formula	symmetry	functional	remark	magnetic moment per formula unit [μB]
K2OsI6	I4/mmm	r²SCAN+rVV10	-	0.00
orthorhombic intermetallic Fe<sub>3</sub>CoPtNi<sub>7</sub>	Pmmm	AM05	another spin order may be lower	15.20
monoclinic PtIrBr<sub>7</sub> (platinum iridium bromide)	C2/m	r²SCAN+rVV10	-	0.00
tetragonal potassium manganese trifluoride	I4/mcm	PBEsol	not the ground state	5.0
orthorhombic intermetallic Ba<sub>4</sub>MgAg<sub>3</sub>	Pmm2	r2SCAN	-	0.00
monoclinic Ac<sub>2</sub>FePdO<sub>6</sub> (actinium iron palladium oxide)	C2/m	r2SCAN	-	0.00
ErPdGa2	Cmcm	r2SCAN	4f moments left out	0.00
tetragonal K<sub>2</sub>NiCl<sub>4</sub> (potassium nickel chloride)	I4/mmm	r2SCAN	other calculations of this phase find no net moment	2.00